Within DFT (PBEsol), Ga substituting for Sn (site 5 of 7) in Ni6Sn7Bi (space group Pm) (1 in 14) is found to have a mean density of states in a window of roughly ±0.4 eV centred on EF of 0.454 states/eV per atom.
Within r2SCAN meta-GGA, GdTbO2Se (space group P3m1, trigonal) is found to have a formation energy of -3.4 eV/atom.
HgCd2F6 (space group P4_2/mnm, tetragonal) was studied in r2SCAN meta-GGA, where its distance to the convex hull equals 51 meV atom⁻¹, its cohesive energy equals 3.03 eV/atom, its ρ_calc equals 6.33 g/cc and its DFT+SOC formation energy equals -2.141 eV/atom.
Within r2SCAN meta-GGA, Mg4S2SeTe (space group P-4m2, tetragonal) is found to have a unit cell dimension a of 4.206 Å, a c-axis lattice parameter of 11.74 Å, a ρ_calc of 2.943 g/cc and an average nearest-neighbor distance of 2.526 Å.